r²SCAN gives ScRuRhSi in F-43m a C11 of 393 GPa, a C12 of 123 GPa and a C44 of 94.3 GPa.
r²SCAN gives SrSi(PO<sub>4</sub>)<sub>2</sub> in C2/m a main component V<sub>zz</sub> of the EFG tensor at P of -2.83 ×10²¹ V/m² and a η<sub>Q</sub>(P) of 0.02.